Computed values

r²SCAN predicts that the (11-1) surface plane of SbO(PO₄) (C2/c, monoclinic) (outermost layer a half-occupied layer of Sb, subsurface O) has a surface energy of 1.1 J/m2. r²SCAN predicts that the (110) Y₃RuO₇ surface (C222₁, orthorhombic) (remark: may be polar) has a surface energy of 1.2 J/m2. r²SCAN predicts that the (100) Ti₂Ru₄SnGe surface (P4/mmm, tetragonal) (remark: may be polar) has a surface energy of 2.3 J/m2. r²SCAN+rVV10 gives the (11-1) Ti₃Ru₃AsP₂ surface (Cm, monoclinic) a surface energy of 1.8 J/m2.